Calculated properties

r2SCAN+rVV10 gives ThOs(CN)6 [P312] a conventional cell volume (Z = 1) of 263.1 Å³.